crystal & symmetry & theory & remark & result \\
\hline
orthorhombic Cs$_{6}$C$_{32}$Te$_{9}$ & Imm2 & r2SCAN+rVV10 & - & conventional cell volume 1985 Å³; number of formula units Z 2; volume per atom 21.12 Å³ \\
tetragonal CuIn$_{5}$Se$_{8}$ & P$\bar{4}$2m & r2SCAN+rVV10 & - & conventional cell volume (Z = 1) 385.4 Å³ \\
rhombohedral copper(II) stannate & R$\bar{3}$ & SevenNet-0 (machine-learned potential) & - & conventional cell volume (hexagonal axes, 30 atoms) 349.6 Å³ \\
hexagonal CaTl$_{2}$Bi$_{2}$ & P6$_{3}$/mmc & PET-MAD-S 1.6 (machine-learned potential) & - & conventional cell volume (10 atoms) 360.5 Å³; volume per atom 36.05 Å³ \\
1T-platinum(IV) selenide & P$\bar{3}$m1 & r2SCAN+rVV10 & doubtful: it relaxed to a cell whose proportions differ from the given one's by over 8% & conventional cell volume 63.67 Å³; number of formula units Z 1; volume per atom 21.22 Å³ \\
hexagonal indium(II) telluride & P6$_{3}$/mmc & PET-OMat-S+D3(BJ) (machine-learned potential) & - & conventional cell volume (Z = 4) 283.4 Å³ \\
SrSiO3 & R-3 & DFT-HSE06 & - & conventional cell volume (hexagonal axes, Z = 6) 347.9 Å³; volume per atom 11.60 Å³ \\
orthorhombic ZnPInS$_{4}$ & Imma & DFT-r2SCAN & - & conventional cell volume (Z = 4) 565.3 Å³ \\